Sr2Al2GeO7 (P21) by DFT-r2SCAN → energy above the ground-state hull 0.0 meV/atom, cohesive energy per atom 5.89 eV per atom, mass density 4.10 g/cc
La$_{8}$Po$_{3}$O$_{8}$Se (P4/mmm, no. 123) by DFT-r2SCAN → energy above the ground-state hull 6 meV/atom, cohesive energy per atom 6.41 eV per atom, mass density 7.16 g/cc, ΔE$_{f}$ with SOC -3.213 eV per atom